Simulation summary

YOI (R-3m), +1.2% biaxial strain in the (0001) plane by LDA → hole mass (harmonic mean over directions) 0.744 m_e